Compound  Space group  Theory  Real part of the dielectric constant at a wavelength of 633 nm  ε″(633 nm)
ZrCuSi  Pnma, No. 62  DFT (r2SCAN)  6.9  19
MgZrTi2  P4mm, No. 99  DFT (r2SCAN)  -7.8  26
Mg3ZrRh4  P4/mmm, No. 123  DFT (r2SCAN)  -1.7  20
Ba2Zn2Si3  Cmcm, No. 63  DFT (r2SCAN)  16  19
Sr2CuGa3Sn4  P-4m2, No. 115  DFT (r2SCAN)  0.96  30
Ca2Mg6Zn3  P-62m, No. 189  DFT (r2SCAN)  -17  6.3
LaCuPO  P4/nmm, No. 129  DFT (r2SCAN)  8.9  2.3
Mg4Ni2Ga3  C2/m, No. 12  DFT (r2SCAN)  -7.5  18
SrMgAg2Ga  Imm2  DFT (r2SCAN)  -14  11
Pd3PtBi2  Immm  DFT (r2SCAN)  -9.9  29
Fe5Ge  P-3m1, No. 164  DFT (r2SCAN)  -5.6  17
TlV2O6  C2/m, No. 12  DFT (r2SCAN)  5.1  0.73
Hf2Ni3Zn2  R-3m  DFT (r2SCAN)  0.59  21
Y2Ir9B6  P6/mmm, No. 191  DFT (r2SCAN)  6.2  13
CaPdAu4  F-43m  DFT (r2SCAN)  -10  14
Sc2MgAl9  P4/mmm, No. 123  DFT (r2SCAN)  -4.2  48
BiUTe  P4/nmm, No. 129  r2SCAN+rVV10  5.5  5.3
Ca3Pd7Si4  C2/m, No. 12  DFT (r2SCAN)  -4.2  16
La4SnBiSe2  P2/m, No. 10  r2SCAN+rVV10  7.0  8.3
La3SbAs2  Immm  r2SCAN+rVV10  8.4  8.7
Hf3CuAl3Si2  P-62m  DFT (r2SCAN)  5.8  25
Ni2Pd2Zn3  R-3m, No. 166  DFT (r2SCAN)  -7.9  17
Au3AlSn2  Pm, No. 6  DFT (r2SCAN)  -25  24
Zr2GeSi  P21/m  DFT (r2SCAN)  2.8  18
Mg5InBi4  C2/m, No. 12  r2SCAN+rVV10  18  26
SrPdSi3  I4mm, No. 107  DFT (r2SCAN)  0.00  11
Pd4Al3Si  R3  DFT (r2SCAN)  7.4  20
TiZn2  Fd-3m, No. 227  DFT (r2SCAN)  -4.6  20
HfPdPtAl  F-43m, No. 216  DFT (r2SCAN)  -2.6  6.9
Nb2FeSi2  Immm, No. 71  DFT (r2SCAN)  4.6  21
HfPdAs  P-62m  DFT (r2SCAN)  5.8  15
YPd7Si2  I4/mmm, No. 139  DFT (r2SCAN)  6.6  22